Simulation summary

Calculations on tetragonal Al3Co4Ta (space group I4/mmm, no. 139) with BLYP yield a total spin moment of 1.84 μB/formula unit.